First-principles data

- tetragonal Ti$_{2}$RuB$_{2}$ (space group P4/mbm, #127): r2SCAN unit cell volume 108.8 Å³, number of atoms in the cell 10
- tetragonal Rb$_{2}$ZnGeSe$_{4}$ (space group I$\bar{4}$2m, #121): r2SCAN+rVV10 unit cell volume (Z = 2) 440.6 Å³, volume per atom 27.54 Å³
- cubic Mg$_{3}$VSe$_{4}$ (space group Pm$\bar{3}$m, #221): r2SCAN+rVV10 unit cell volume 159.4 Å³, number of formula units Z 1
- o'-phosphoric anhydride (space group Pnma, #62): r2SCAN+rVV10 unit cell volume 317.0 Å³, number of atoms in the cell 28
- tetragonal Sr$_{2}$MgPd$_{3}$Sb$_{4}$ (space group P$\bar{4}$m2, #115): r2SCAN unit cell volume 242.7 Å³, number of atoms in the cell 10
- YSc2InC (space group P4/mmm): PBEsol unit cell volume (Z = 1) 99.50 Å³
- monoclinic HgZn$_{5}$Se$_{6}$ (space group Pm, #6): Stillinger-Weber (force field) unit cell volume 283.1 Å³, number of formula units Z 1
- LiYPtPb (space group F-43m): PET-OMat-S+D3(BJ) (machine-learned potential) unit cell volume (Z = 4) 305.4 Å³, volume per atom 19.09 Å³